Computed values

r²SCAN gives W2Fe5AlB2 [P4/mbm] a net moment of 0.00 μB/atom.